Simulation summary

GeO2Zn (P4/nmm)
functional: rev-vdW-DF2
unit cell volume (8 atoms): 108.9 Å³
volume per atom: 13.61 Å³

Hg7S2Se3Te2 (R3m)
functional: Stillinger-Weber (force field)
volume of the conventional unit cell (hexagonal axes): 1203 Å³
number of atoms in the cell: 42

KSScTe (C2/m)
functional: MACE-MPA-0 (machine-learned potential)
volume of the unit cell: 460.1 Å³
number of atoms in the cell: 16
volume per atom: 28.75 Å³

CsNiCl3-type Br3CdCs
functional: r2SCAN+rVV10
unit-cell volume: 336.2 Å³
number of atoms in the cell: 10
volume per atom: 33.62 Å³

SrPbGaF7 (C2/m)
functional: r2SCAN meta-GGA
volume of the conventional unit cell (40 atoms): 590.0 Å³

Ba2AgSn7 (P-4m2)
functional: r2SCAN meta-GGA
conventional cell volume: 313.7 Å³
number of formula units Z: 1
volume per atom: 31.37 Å³

NaRuCl5 (C2/c)
functional: r2SCAN+rVV10
conventional cell volume (28 atoms): 641.8 Å³

Ca23O32PdSn4 (Cmmm)
functional: r2SCANh
unit cell volume: 1708 Å³
number of atoms in the cell: 120
volume per atom: 14.23 Å³

C2HoNb (Fd-3m)
functional: r2SCAN meta-GGA
volume of the unit cell (64 atoms): 837.1 Å³
volume per atom: 13.08 Å³

CeRh3 (Pm-3m)
functional: SCAN
unit-cell volume: 64.76 Å³
number of formula units Z: 1
volume per atom: 16.19 Å³

Al2Co5Te3 (P-3m1)
functional: r2SCAN+rVV10
unit-cell volume: 1324 Å³
number of atoms in the cell: 80

Au2GeSb (R-3m)
functional: r2SCAN meta-GGA
unit cell volume (hexagonal axes, 12 atoms): 253.4 Å³

In2O (R-3m)
functional: DFT-LDA
cell volume (hexagonal axes): 335.7 Å³
number of formula units Z: 6

GaInP2 (Pmn21)
functional: GGA-PBEsol
volume of the unit cell: 184.6 Å³
number of formula units Z: 2

FeMn2Si (F-43m)
functional: PET-OMat-S (machine-learned potential)
remark: not the ground state
unit-cell volume: 175.8 Å³
number of formula units Z: 4
volume per atom: 10.99 Å³

Ag3GeMg4 (R-3m)
functional: GGA-PBEsol
volume of the unit cell (hexagonal axes, 24 atoms): 430.4 Å³
volume per atom: 17.94 Å³

CuGaHfSc (F-43m)
functional: r2SCAN meta-GGA
conventional cell volume: 281.3 Å³
number of atoms in the cell: 16
volume per atom: 17.58 Å³

Ba24Mo7NbO48 (P1)
functional: r2SCAN meta-GGA
volume of the conventional unit cell: 1303 Å³
number of formula units Z: 1

Mo2SeTe7W2 (P3m1)
functional: rev-vdW-DF2
cell volume: 297.2 Å³
number of formula units Z: 1
volume per atom: 24.77 Å³

CaO3Zn2 (Cmc21)
functional: r2SCAN meta-GGA
unit cell volume: 319.4 Å³
number of atoms in the cell: 24

Sc3Ir4Zn (Im-3m)
functional: r2SCAN meta-GGA
unit cell volume: 250.9 Å³
number of formula units Z: 2
volume per atom: 15.68 Å³

Cu3LaSb2 (P21/m)
functional: r2SCAN+rVV10
volume of the conventional unit cell (72 atoms): 1458 Å³

Cu2Na4PSb (Amm2)
functional: r2SCAN meta-GGA
volume of the unit cell (16 atoms): 350.2 Å³

Pb2SSeSn8Te8 (Cmmm)
functional: rev-vdW-DF2
unit cell volume (40 atoms): 1315 Å³